First-principles data

CdSrBaAsP (space group Cmc2_1) was studied in r2SCAN+rVV10, where its calculated electronic band gap equals 1.1 eV.

Within DFT (r2SCAN), In2Cd3Rh6Mn (space group Cmmm) is found to have a calculated electronic band gap of 0.0 eV.

Within hybrid DFT (HSE06), IrGaAcO6 (space group P312) is found to have a calculated electronic band gap of 1.8 eV.

CePS4 (space group I4_1/acd) was studied in hybrid DFT (HSE06), where its calculated electronic band gap equals 3.5 eV.

C4H5N3O2 (space group P1) (uniaxial strain ε = +2% along [010]) was studied in DD-r2SCANH, where its calculated electronic band gap equals 5.1 eV.

BaAuScTe2Se (space group Cmcm) was studied in hybrid DFT (HSE06), where its calculated electronic band gap equals 1.0 eV.

Within hybrid DFT (HSE06), Np2ScTl3Te6 (space group C2/m) is found to have a calculated electronic band gap of 1.0 eV.

Within hybrid DFT (HSE06), CdCu2PbSe3S (space group Cm) is found to have a calculated electronic band gap of 0.0 eV.

GaPd6CaSr (space group Cm) was studied in hybrid DFT (HSE06), where its calculated electronic band gap equals 0.0 eV.

Within DFT (r2SCAN), Pd3C2 (space group P31m) is found to have a calculated electronic band gap of 0.0 eV.

Within hybrid DFT (HSE06), MgZrSb2 (space group Imm2) is found to have a calculated electronic band gap of 0.0 eV.

Within hybrid DFT (HSE06), Sc2TeSe2 (space group Immm) is found to have a calculated electronic band gap of 1.3 eV.